Crystal & Symmetry & System & Functional & Remark & Result \\
\hline
γ-BiB$_3$O$_6$ & - & 300 K & DFT-r2SCAN & - & a-axis κ$_{ph}$ within one 100 nm crystallite 3.5 W/m-K; lattice thermal conductivity κ$_L$ of an individual 100 nm crystallite along the b axis 2.7 W/m-K; c-axis lattice thermal conductivity of a single 100 nm grain 2.7 W/m-K \\
TiV2Ir & F-43m & neutral Ti-on-V antisite (next to 4 Ir and 4 V), 32-atom cell, from the pure elements & vdW-DF2 & doubtful: it includes the strain energy of another functional's geometry & ΔE$_f$ 0.0 eV \\
ZrTi$_2$CuN & P4/mmm & - & DFT-r2SCAN & - & reflectivity at 450 nm 53 %; reflectivity at 550 nm 48 %; reflectivity at 633 nm 53 %; reflectivity at 650 nm 53 % \\
As$_6$In$_{10}$S$_{71}$Si$_{13}$ glass & - & - & r2SCAN+rVV10 & a learned potential made the glass & dens. 2.65 g cm⁻³ \\
BaLaCoNbO$_6$ & P1 & - & r2SCAN+U & - & C44 79.5 GPa; C55 77.2 GPa; C66 51.0 GPa; C14 0.5 GPa; C15 -1.0 GPa; C16 1.8 GPa \\
HfZrTiSe$_6$ & P312 & - & rVV10 & - & V/N 25 Å³ per atom \\
RbLiCd$_3$O$_4$ & Cm & - & DFT-r2SCAN & - & hole effective mass (harmonic mean over directions) 0.940 mₑ \\
Ir4SbAs3Se4 & R3 & - & DFT-HSE06 & - & computed energy band gap 2.0 eV \\